Formula	Space group	Method	Remark	E_f [eV per atom]
MgRbSbI6	P312, #149	SCAN	doubtful: it includes the strain energy of another functional's geometry	-1.1
Au3Cu2Ti	P4/mmm, #123	r2SCAN	-	-0.2
Na2Hf2Ti2O9	P-3c1	r2SCAN	-	-3.2
TaVCSi	P-3m1	optB88-vdW	-	-0.5
TiTl2F6	P-3m1, #164	r2SCAN	-	-3.0
NbFePbSrO6	F-43m, #216	HSE06	not the ground state	-2.3
SrCdS2O8	R-3	r2SCAN	-	-2.0
Ti3HfN2	C2/m, #12	r2SCAN	-	-1.3
Zn5Ir3	Cmmm, #65	r2SCAN	-	-0.2
GeSi13	R3m	HSE06	doubtful: it includes the strain energy of another functional's geometry	0.0
ZnVSc2	P4/mmm, #123	MS1	not the ground state; doubtful: it includes the strain energy of another functional's geometry	0.0
Cu2YbLiP2	P-3m1, #164	HSE06	-	-0.7